DFT results

Compound & Space group & Functional & Remark & Result \\
\hline
Co2AlGe & Fm-3m & BEEF-vdW & - & volume of the conventional unit cell (16 atoms) 190.3 Å³ \\
LaYCu2Si2 & P-3m1 & r2SCAN & - & volume of the conventional unit cell 119.8 Å³; number of formula units Z 1 \\
Au3Zn & Pm-3m & PBEsol & - & conventional cell volume (Z = 1) 64.92 Å³ \\
NbO2(OCN) & P21/m & rev-vdW-DF2 & - & volume of the unit cell (Z = 2) 182.0 Å³; volume per atom 15.17 Å³ \\
AlB2-type hafnium diboride & - & r2SCAN & - & volume of the conventional unit cell (Z = 1) 29.58 Å³ \\
Nb2Te & P4/nmm & r²SCAN+rVV10+SOC & - & conventional cell volume 129.8 Å³; number of formula units Z 2 \\
Ag2SnSe2Te & Cmc21 & SOGGA & - & cell volume (Z = 4) 678.9 Å³; volume per atom 28.29 Å³ \\
Ta4Mo5 & I4/mmm & PET-MAD-S 1.6 (machine-learned potential) & - & unit cell volume 300.2 Å³; number of atoms in the cell 18; volume per atom 16.68 Å³ \\
LiFeP & P4/nmm & PET-MAD-S 1.6 (machine-learned potential) & - & cell volume (6 atoms) 78.94 Å³; volume per atom 13.16 Å³ \\
YTeF & P63mc & SCAN+rVV10 & - & volume of the conventional unit cell 143.2 Å³; number of atoms in the cell 6 \\
K2RhO2F & P-3m1 & PET-OMat-S (machine-learned potential) & - & volume of the conventional unit cell (6 atoms) 86.58 Å³ \\
BaAu2SnGe & P4/nmm & r2SCAN & - & unit-cell volume 244.1 Å³; number of formula units Z 2; volume per atom 24.41 Å³ \\
C4H6N4O3S2 & P-1 & r²SCAN+D3(BJ) & - & volume of the unit cell 397.5 Å³; number of atoms in the cell 38 \\
Ni7Au & Fm-3m & r2SCAN & - & conventional cell volume 369.0 Å³; number of formula units Z 4 \\
ordered Y3Sc0.5Ga0.5N4 & C2/m & LDA & - & unit-cell volume 417.7 Å³; number of atoms in the cell 32; volume per atom 13.05 Å³ \\
Y3Rh2Cd3 & P-62m & r2SCAN & - & cell volume V 179.6 Å³; number of atoms in the cell 8; volume per atom 22.45 Å³ \\
ZrAl2 & P63/mmc & r2SCAN & - & unit-cell volume (Z = 8) 422.2 Å³ \\
K2PdH6 & Fm-3m & SCAN+rVV10 & - & cell volume (36 atoms) 518.3 Å³; volume per atom 14.40 Å³ \\
Sc2CrBe3 & R-3m & r2SCAN & - & volume of the conventional unit cell (hexagonal axes, 18 atoms) 256.1 Å³ \\
TiV2N & P4/nmm & PET-OMAD-S (machine-learned potential) & - & cell volume 90.86 Å³; number of formula units Z 2; volume per atom 11.36 Å³ \\
Pb3NiRhO6 & R-3c & PBE+U & - & conventional cell volume (hexagonal axes, Z = 6) 958.3 Å³ \\
MoFeGa6 & Pmn21 & r2SCAN & - & unit cell volume 284.6 Å³; number of atoms in the cell 16 \\
Au8Ba2Bi3As & Pm & MACE-MPA-0 (machine-learned potential) & doubtful: it relaxed to a cell whose proportions differ from the given one's by over 8% & volume of the conventional unit cell (Z = 1) 370.7 Å³ \\
SrCa3As2 & Immm & PET-OMat-S (machine-learned potential) & - & cell volume (12 atoms) 350.7 Å³ \\
ordered K0.5Rb0.5O4I & R-3m & PBEsol & - & volume of the conventional unit cell (hexagonal axes, 36 atoms) 757.3 Å³ \\
ordered Al0.4In0.4Ga0.2N & R-3m & r2SCAN & - & cell volume V (hexagonal axes, 30 atoms) 306.4 Å³ \\
zircon-type scandium orthophosphate & I41/amd & vdW-DF3-opt2 & - & conventional cell volume (Z = 4) 252.2 Å³; volume per atom 10.51 Å³ \\
Ta2MoO8 & Cmm2 & PBEsol+U & - & unit cell volume (22 atoms) 303.6 Å³ \\
ZrTi2Te6 & P-31m & r²SCAN+rVV10 & - & volume of the unit cell 257.9 Å³; number of formula units Z 1 \\
PbSnMgSe3 & I4mm & HSEsol & - & cell volume 306.3 Å³; number of atoms in the cell 12; volume per atom 25.52 Å³ \\
KCaSbBr2Cl4 & C2 & PBEsol & - & unit-cell volume 591.9 Å³; number of formula units Z 2 \\
MgGaAl2 & P4/mmm & r2SCAN & - & cell volume V (Z = 1) 68.68 Å³ \\